With r2SCAN, we obtain for Sr2Zn4AlSi3 (space group P-4m2) an energy above hull of 17 meV/atom, a cohesive energy of 3.05 eV/atom, a states at Fermi level of 0.21 per eV per atom, an unenhanced Sommerfeld coefficient of 5.1 mJ/(mol K²) and a density of 4.73 g/cm³.

With PBEsol+DMFT, we obtain for TaZrMn4 (space group F-43m) an electronic heat capacity coefficient γ of 48.222 mJ/(mol K²).